Computed values

At the r²SCAN with HSE06 band edges level, a Zn antisite on the Bi site (Zn_Bi) in BiZn2VO6 (space group P-1) (growth conditions most conducive to defect formation) shows a formation energy with Fermi level at valence band top (charge +1) of 2.10 eV, a formation energy with Fermi level at valence band top (charge 0) of 2.19 eV and a formation energy with Fermi level at valence band top (charge -1) of 3.43 eV.

At the r²SCAN with HSE06 band edges level, C substituting for O (C_O) in antimonous sulfate (Sb2(SO4)3) (space group P21/c) (site 4e, (x, y, z) = (0.16, 0.56, 0.4), μ limit with the lowest defect E_form) (remark: further charges may be stable) shows a formation energy with Fermi level at valence band top (charge +1) of 1.72 eV, a formation energy with Fermi level at valence band top (charge 0) of 4.23 eV, a formation energy with Fermi level at valence band top (charge -1) of 7.47 eV and a formation energy with Fermi level at valence band top (charge -2) of 10.07 eV.

At the r²SCAN+rVV10 with HSE06 band edges level, a vacant Er site (Va_Er) in CsErZnSe3 (space group Cmcm) (growth conditions most conducive to defect formation) (remark: further charges may be stable) shows a formation energy with Fermi level at valence band top (charge -3) of 5.73 eV.

At the r²SCAN+rVV10 with HSE06 band edges level, a Sn antisite on the Mg site (Sn_Mg) in Mg4SnSe6 (space group Cc) (4a (0.13, 0.1, 0.79), allowed μ_i giving the lowest defect ΔH_f) (remark: further charges may be stable) shows a formation energy with Fermi level at valence band top (charge +2) of -1.49 eV, a formation energy with Fermi level at valence band top (charge +1) of -0.72 eV and a formation energy with Fermi level at valence band top (charge 0) of 0.33 eV.

According to r²SCAN with HSE06 band edges, a Ga antisite on the Sr site (Ga_Sr) in SrGa2Ge2O8 (space group P21/c) (growth conditions most conducive to defect formation) has a formation energy with Fermi level at valence band top (charge +1) of 0.43 eV, a formation energy with Fermi level at valence band top (charge 0) of 3.34 eV and a formation energy with Fermi level at valence band top (charge -1) of 6.76 eV.

According to r²SCAN+rVV10 with HSE06 band edges, a Ta antisite on the Cu site (Ta_Cu) in Tl3Cu3Ta2S8 (space group C2) (4c position, (x, y, z) = (0.13, 0.25, 0.68), growth chemical potentials minimizing the defect's E_form) has a formation energy with Fermi level at valence band top (charge +3) of 1.08 eV, a formation energy with Fermi level at valence band top (charge +2) of 1.09 eV, a formation energy with Fermi level at valence band top (charge +1) of 1.81 eV, a formation energy with Fermi level at valence band top (charge 0) of 3.25 eV, a formation energy with Fermi level at valence band top (charge -1) of 5.60 eV and a formation energy with Fermi level at valence band top (charge -2) of 8.27 eV.

According to r²SCAN with HSE06 band edges, Al substituting for Si (Al_Si) in Zn2Si2As3P (space group C2) (growth conditions most conducive to defect formation) has a formation energy with Fermi level at valence band top (charge 0) of 0.73 eV and a formation energy with Fermi level at valence band top (charge -1) of 0.76 eV.

According to r²SCAN with HSE06 band edges, Mn substituting for Ca (Mn_Ca) in ordered CaSe0.2S0.8 (space group C2/m) (4i site at (0.4, 0, 0.6), under the growth conditions most favorable for the defect) has a formation energy with Fermi level at valence band top (charge -1) of 3.89 eV.

According to r²SCAN with HSE06 band edges, Cr on Ge's site in BeGeN2 (space group Pna21) (in equilibrium with the phases into which the crystal would decompose) has a formation energy with Fermi level at valence band top (charge 0) of 1.13 eV, a formation energy with Fermi level at valence band top (charge -1) of 4.55 eV, a formation energy with Fermi level at valence band top (charge -2) of 8.99 eV and a formation energy with Fermi level at valence band top (charge -3) of 14.35 eV.

At the r²SCAN with HSE06 band edges level, N substituting for O (N_O) in 2H delafossite silver cobaltite (growth conditions most conducive to defect formation) shows a formation energy with Fermi level at valence band top (charge -1) of 4.65 eV.

According to r²SCAN with HSE06 band edges, vanadium substituting for Ge in sillenite-type Bi12GeO20 (growth conditions most conducive to defect formation) (remark: further charges may be stable) has a formation energy with Fermi level at valence band top (charge +1) of -2.82 eV.

At the r²SCAN with HSE06 band edges level, Mg substituting for Li (Mg_Li) in LiVO2(TeO3) (space group P212121) (growth conditions most conducive to defect formation) shows a formation energy with Fermi level at valence band top (charge +1) of -2.19 eV and a formation energy with Fermi level at valence band top (charge 0) of 0.57 eV.